DFT results

Task: estimate the r²SCAN result for the (010) facet of orthorhombic VBiCaO5 (space group Pbca) (top layer O, then Ca).
Answer: outward shift δz of outer O atoms with respect to mid-slab -0.11 Å

Q: What does r²SCAN give for orthorhombic Ir2Rh2FeY2B4 (space group Fmmm)?
A: The stiffness matrix element C11 is 434 GPa, the stiffness matrix element C12 is 99.5 GPa, the stiffness matrix element C13 is 111 GPa, the stiffness matrix element C22 is 314 GPa, the stiffness matrix element C23 is 148 GPa and the stiffness matrix element C33 is 416 GPa.

Task: estimate the PBEsol result for ilmenite-type MgGeO3 (space group R-3) (-1% uniaxial strain along [0001]).
Answer: lowest q = 0 optical phonon frequency ν_opt (minus sign if imaginary) 199.1 1/cm, relative permittivity εr (electronic contribution, averaged over directions) 3.677, long-wavelength index of refraction (isotropic average) 1.917 and refractive index difference ne − no -0.097
Measurements on unstrained MgGeO3 (phase not stated) find a refractive index of 1.759 (at 589 nm, greatest principal value).

Task: estimate the r²SCAN result for cubic IrCr4W (space group F-43m).
Answer: bulk modulus 270 GPa

Task: estimate the HSE06 result for monoclinic MoCr2F8 (space group C2/m).
Answer: calculated band gap in one spin channel 4.63 eV

Q: What does r²SCAN+rVV10 with HSE06 band edges give for a sulfur antisite on the antimony site (S_Sb) in monoclinic YSbS3 (space group P2_1/m)?
A: The zero-phonon line energy E_ZPL for capture of an electron by the defect with charge +1 is 0.71 eV, the relaxation energy for electron capture in charge state +1 is 0.75 eV, the mean phonon energy ħω for electron capture at q = +1 is 18 meV, the lower bound on the Huang–Rhys factor S for electron capture in charge state +1 is 42.2 and the classical nonradiative multiphonon (NMP) barrier for electron capture in charge state +1 is 0.00 eV.

Q: What does r²SCAN give for the (111) facet of orthorhombic MgTe2O5 (space group Pbcn)?
A: The E_surf is 0.45 J/m2.

Task: estimate the r²SCAN result for the (111) facet of monoclinic FeMg2NdO6 (space group Pc) (remark: may be polar).
Answer: E_surf 1.34 J/m2

Task: estimate the r²SCAN result for tetragonal Mg4KPAs2 (space group P4/mmm).
Answer: lowest q = 0 optical phonon frequency ν_opt (minus sign if imaginary) 44.35 1/cm, Tr(κL)/3 at 300 K 1.948 W/mK, lattice thermal conductivity perpendicular to the c axis at 300 K 2.658 W/mK, c-axis lattice thermal conductivity at 300 K 0.527 W/mK and κl,avg (300 K, no isotope scattering) 1.997 W/mK

Q: What does Stillinger-Weber (force field) give for orthorhombic Zn4CdS2Se3 (space group Imm2)?
A: The arithmetic mean of the Voigt and Reuss shear moduli is 33.57 GPa, the VRH Young's modulus is 87.15 GPa, the VRH Poisson's ratio is 0.298, the longitudinal sound speed in the polycrystalline material is 4.853 km s⁻¹, the transverse acoustic velocity vT in polycrystalline form is 2.603 km s⁻¹ and the θD from the mean sound velocity is 306.0 K.

Q: What does r²SCAN give for tetragonal In8RhCa2 (space group P4/mmm)?
A: The reflectivity at 450 nm is 72 %, the reflectivity at 550 nm is 77 %, the reflectivity at 633 nm is 75 % and the reflectivity at 650 nm is 75 %.

Task: estimate the r²SCAN+U result for TlCu(SeO4)(OH) (space group P21/m).
Answer: Weiss temperature -26 K

Task: estimate the r²SCAN result for rhombohedral Ga2ZnAuSc4 (space group R-3m).
Answer: real part of the dielectric function at 633 nm 0.81 and imaginary permittivity ε″ at 633 nm 19

Task: estimate the r²SCAN result for tetragonal Rh2Ti2AsP (space group P-4m2).
Answer: lowest q = 0 optical phonon frequency ν_opt (minus sign if imaginary) 145.3 1/cm

Q: What does r²SCAN give for a random alloy of Ti0.75Ta0.25Fe2 (space group P63/mmc)?
A: The energy of mixing is 5.8 meV atom⁻¹, the enthalpic interaction parameter is 0.093 eV per shared site, the spin magnetisation per atom is 1.20 Bohr magnetons per atom, the crystal density is 8.01 g/cm^3 and the V/V_Vegard − 1 is -0.1 %.

Task: estimate the r²SCAN+rVV10 result for monoclinic PaSc2Rb2Se6 (space group C2/m).
Answer: electron band mass 1.50 m₀

Task: estimate the r²SCAN result for FeO2I (space group C2/m).
Answer: lattice parameter a 5.962 Å, unit cell dimension b 3.191 Å, lattice parameter c 6.709 Å, crystal density 6.210 g/cm^3, mean distance to the closest neighbouring atom 2.089 Å and β angle of the conventional unit cell 115.9 °

Task: estimate the r²SCAN result for orthorhombic Nb2CuO6.
Answer: average linear thermal expansion coefficient at 300 K 6.3 ppm/K, average linear thermal expansion coefficient between 300 and 1000 K 7.3 ppm/K, mean linear CTE at 300 K (full QHA) 6.7 ppm/K, Grüneisen parameter γ at 300 K 0.87, isochoric temperature derivative of pressure at 300 K 2.4 MPa/K and ZPE-induced relative change in equilibrium volume 0.52 % of volume

Task: estimate the HSE06 result for monoclinic GaCs2P3O10 (space group P2_1/c).
Answer: calculated direct gap Eg^dir 6.35 eV and calculated Eg (with SOC) 6.31 eV

Task: estimate the r²SCAN result for cubic RhTa6Sb (space group Pm-3).
Answer: heat of formation -0.17 eV atom⁻¹

Task: estimate the r²SCAN result for the (010) surface of BaZn(CN2)2 (space group Pbca) (ending in ZnN2 over C).
Answer: E_surf 0.53 J/m2

Task: estimate the HSE03 result for Pt2ZnGe2 (space group P-3m1) (at 8 GPa).
Answer: calculated band gap 0.00 eV

Task: estimate the r²SCAN result for Pd3InO6 (space group Cmmm).
Answer: Drude plasma energy ħΩ_p 2.01 eV, rms Fermi velocity ⟨v_F²⟩^(1/2) 3.29 ×10⁵ m/s, electrical resistivity times electron MFP 42.1 ×10⁻¹⁶ Ω m², lowest free-carrier plasma energy 1.42 eV, Drude plasma energy (maximum over directions) 2.74 eV and ρ0λ along the best axis 22.4 ×10⁻¹⁶ Ω m²

Q: What does r²SCAN+rVV10 give for monoclinic C6H7NO3 (space group P2_1/m)?
A: The electron effective mass along b is 2.7 m₀, the electron effective mass along an axis tilted 8 degrees from [10−1] is 2.9 m₀ and the electron effective mass along an axis tilted 15 degrees from [101] is 3.7 m₀.